DFT (PBEsol) gives Co2Si3 (0001) (P-3m1) (18.5 Å slab) a surface formation energy of 1.72 J/m².
BLYP predicts that the (001) surface of Hf2C (Fd-3m) (13.8 Å film) (remark: doubtful: it includes the strain energy of another functional's geometry) has a surface formation energy of 1.61 J/m².
r2SCAN meta-GGA predicts that the (150) surface of TaB (Cmcm) has a surface formation energy of 3.68 J/m².
r2SCAN meta-GGA gives Y8Al3AsO19 (001) (P2_1) a surface formation energy of 1.23 J/m².
r²SCAN+U predicts that Mn2O3 (0001) (R-3) has a surface formation energy of 0.86 J/m².
optPBE-vdW gives Mg2Pd3Sn2 (11-20) (R3m) (11.2 Å slab) (remark: doubtful: it includes the strain energy of another functional's geometry) a surface formation energy of 0.96 J/m².
r2SCAN meta-GGA predicts that SrNiH3 (10-11) (P6_3/mmc) (spin polarization neglected) has a surface formation energy of 0.82 J/m².
HSE06 hybrid DFT gives BaZnOS (100) (Pca2_1) (9.4 Å slab) a surface formation energy of 0.35 J/m².